Calculated properties

Task: estimate the r2SCAN+rVV10 result for monoclinic ScVTe$_2$O$_8$ (P2$_1$/c, monoclinic).
Answer: effective mass of electrons 2.70 mₑ